DFT results

Calculations on Bi3Ga2In3P2 (C2, No. 5) with r2SCAN+D3(BJ)+SOC yield a cell volume V of 597.1 Å³ and a number of formula units Z of 2.
With vdW-DF2, we obtain for tetragonal BaO2 a unit cell volume (6 atoms) of 109.6 Å³ and a volume per atom of 18.27 Å³.
With r2SCAN, we obtain for ScZnZr (I4mm, No. 107) a unit cell volume (Z = 2) of 122.0 Å³.
Calculations on BiCsIr2Sb (I4mm, No. 107) with r2SCAN yield a cell volume V of 287.0 Å³ and a number of atoms in the cell of 10.
Calculations on AuNb4 (I4/m, No. 87) with LDA yield a unit cell volume of 171.3 Å³ and a number of formula units Z of 2.
Calculations on ramsdellite TiO2 (Pnma) with PBE yield a unit-cell volume of 141.0 Å³ and a number of atoms in the cell of 12.
With optB88-vdW, we obtain for InLaS2 (R-3m, No. 166) a cell volume (hexagonal axes, Z = 3) of 350.1 Å³.
With r2SCAN-L, we obtain for B12U (Fm-3m, No. 225) a unit cell volume of 413.2 Å³ and a number of atoms in the cell of 52.
With PET-OMAD-S (machine-learned potential), we obtain for CMoNTa (P4/mmm, No. 123) a unit cell volume (Z = 1) of 41.67 Å³ and a volume per atom of 10.42 Å³.
Calculations on Ag (Fm-3m) with EAM (force field) yield a cell volume of 68.40 Å³ and a number of atoms in the cell of 4.
With PET-OMAD-S (machine-learned potential), we obtain for ZrTaNbN3 (Imm2) a unit cell volume of 130.8 Å³ and a number of atoms in the cell of 12.
With r2SCAN+SOC, we obtain for Nb4Zr (C2/m, No. 12) a cell volume V (Z = 2) of 189.1 Å³ and a volume per atom of 18.91 Å³.
With PBEsol, we obtain for AlCoRhNi (Pmmm) a volume of the conventional unit cell (4 atoms) of 47.70 Å³.
With PBEsol, we obtain for corundum-type In2O3 a unit cell volume (hexagonal axes) of 382.6 Å³, a number of formula units Z of 6 and a volume per atom of 12.75 Å³.
Calculations on Na3O4V (I-42m, No. 121) with PBE yield a conventional cell volume of 245.3 Å³, a number of formula units Z of 2 and a volume per atom of 15.33 Å³.
Calculations on MgN4Sc2Si (P21/m, No. 11) with r2SCAN yield a conventional cell volume of 183.0 Å³ and a number of atoms in the cell of 16.